{"formula": "cubic AsNiSr", "sg": "P2_13", "xc": "DFT-PBE", "unit cell volume [Å³]": 262.3, "number of formula units Z": 4}
{"formula": "orthorhombic AsCsInLuTe2", "sg": "Cmcm", "xc": "r2SCAN+rVV10", "conventional cell volume [Å³]": 813.4, "number of formula units Z": 4}
{"formula": "rhombohedral LiNaS6Ta2", "sg": "R32", "xc": "PET-OMAD-S+D3(BJ) (machine-learned potential)", "volume of the conventional unit cell (hexagonal axes) [Å³]": 575.1, "number of formula units Z": 3}
{"formula": "rhombohedral CdS7Zn6", "sg": "R3m", "xc": "DFT-HSE06", "unit cell volume (hexagonal axes, Z = 3) [Å³]": 869.2}